WMo2Ta (P4/mmm)
functional: r²SCAN
cell volume: 65.01 Å³
number of atoms in the cell: 4

tetragonal Pt4Ni (I4/m, tetragonal)
functional: MACE-MPA-0 (machine-learned potential)
unit cell volume (Z = 2): 148.8 Å³
volume per atom: 14.88 Å³

C13H10N4Te5 (C2)
functional: r2SCAN+D3(BJ)
unit cell volume (Z = 2): 942.5 Å³
volume per atom: 14.73 Å³

monoclinic BeHfF6 (C2/c, monoclinic)
functional: r²SCAN
cell volume V (Z = 4): 422.4 Å³

hexagonal Hf2N2Se (P6_3/mmc, hexagonal)
functional: HSE06
unit cell volume: 147.0 Å³
number of atoms in the cell: 10
volume per atom: 14.70 Å³

orthorhombic NbV3O8 (Immm, orthorhombic)
functional: PBEsol
cell volume V (24 atoms): 244.6 Å³

monoclinic NaHf2S4 (P2/m, monoclinic)
functional: r²SCAN
unit cell volume (7 atoms): 155.3 Å³

rhombohedral LaAu9Sn2 (R-3m, rhombohedral)
functional: r²SCAN
unit-cell volume (hexagonal axes): 752.0 Å³
number of formula units Z: 3

tetragonal Ag3AuIn8 (I4/m, tetragonal)
functional: PET-MAD-S 1.6 (machine-learned potential)
conventional cell volume (48 atoms): 1081 Å³

LaSr4 (R-3m)
functional: OFR2
volume of the conventional unit cell (hexagonal axes): 731.3 Å³
number of atoms in the cell: 15

orthorhombic Pb3NAs (Pnma, orthorhombic)
functional: PBEsol
unit cell volume (Z = 4): 468.7 Å³

monoclinic La4As2N2Se (C2/m, monoclinic)
functional: r2SCAN+rVV10
conventional cell volume: 492.7 Å³
number of atoms in the cell: 18

rhombohedral HfTiCN (R3m, rhombohedral)
functional: PBE
volume of the unit cell (hexagonal axes, Z = 3): 132.9 Å³

orthorhombic TiSb4 (Cmmm, orthorhombic)
functional: HSE06
unit-cell volume (Z = 2): 262.9 Å³

tetragonal Au12InSn2 (I4/m, tetragonal)
functional: PBEsol
conventional cell volume: 538.7 Å³
number of atoms in the cell: 30
volume per atom: 17.96 Å³

cubic BaZrO3 (Pm-3m)
functional: HSE06+D3
cell volume: 71.95 Å³
number of formula units Z: 1

CaCu5-type GdFe5
functional: r²SCAN
conventional cell volume: 90.78 Å³
number of atoms in the cell: 6

orthorhombic SrSi2 (Pnma, orthorhombic)
functional: PET-MAD-S 1.6 (machine-learned potential)
unit-cell volume: 618.9 Å³
number of atoms in the cell: 24

orthorhombic VTi3Si4 (Pmmm, orthorhombic)
functional: PET-OMAD-S (machine-learned potential)
unit cell volume: 110.3 Å³
number of formula units Z: 1

tetragonal PbTiO2Se (P4mm, tetragonal)
functional: RPBE
unit cell volume (Z = 1): 93.66 Å³
volume per atom: 18.73 Å³

tetragonal H4Pb2CuO4Br2 (P4mm, tetragonal)
functional: PBEsol
cell volume V: 199.2 Å³
number of formula units Z: 1
volume per atom: 15.32 Å³

ZnO
functional: r²SCAN
cell volume V: 47.40 Å³
number of formula units Z: 2

orthorhombic CaNiGe2 (Cmcm, orthorhombic)
functional: PBEsol
cell volume V (Z = 4): 286.4 Å³
volume per atom: 17.90 Å³

orthorhombic TiNiSi
functional: r²SCAN
volume of the conventional unit cell: 155.5 Å³
number of formula units Z: 4
volume per atom: 12.96 Å³